DFT results

* Sr2Ni3Ge5 [Ibam]: r2SCAN, from the optical spectrum Drude plasma frequency 3.62 eV
* YZrB4 [P6/mmm]: r2SCAN, from the optical spectrum Drude plasma frequency 5.24 eV
* CaYHf2N4 [P2/m]: r2SCAN, from the optical spectrum Drude plasma frequency 4.91 eV
* La4Al3O10 [I4/mmm], wavelength: 555, thickness: 200: PBEsol, from the optical spectrum Drude plasma frequency 1.73 eV